Computed values

We ran r²SCAN on Ba2ZnTeO6 (Fm-3m) and found that its total magnetic moment is 0.00 μB per formula unit. When W5Be2Si (I4/mcm) is calculated with r²SCAN, the magnetic moment is 0.00 μB/formula unit. When Mn3VFe4Co4Si4 (P-43m) is calculated with GGA-PBE (remark: another spin order may be lower), the magnetic moment is 14.00 μB per formula unit. We ran r²SCAN on CaIrMnSi2 (I-4m2, tetragonal) and found that its net magnetic moment is 2.69 μB per formula unit. When zeta-Fe2N is calculated with GGA-PBEsol, the total spin moment per formula unit is 0.00 μB. When Cs5Sc12O8N8 (P2/m) is calculated with r2SCAN+rVV10, the magnetic moment is 0.00 μB per formula unit. When MnInO(AsO4) (Cc) is calculated with r2SCAN+U+rVV10, the total spin moment per formula unit is 0.00 μB. We ran HSE on Rb2MgH4 (I4/mmm, tetragonal) and found that its net moment is 0.00 μB/formula unit. We ran optB86b-vdW on Zr2Se3S3 (Pm) and found that its magnetic moment is 0.00 μB/formula unit. When Na2US3 (C2/m, monoclinic) is calculated with r2SCAN+rVV10 (remark: the magnetic order is undecided), the total spin moment is 2.00 μB/formula unit. When Hf2RuTiO8 (C222, orthorhombic) is calculated with LDA (remark: another spin order may be lower), the total spin moment is 1.92 μB/formula unit. We ran r2SCAN+rVV10 on Sr2PtAs2 (Cmc2_1, orthorhombic) and found that its net moment is 0.00 μB/formula unit.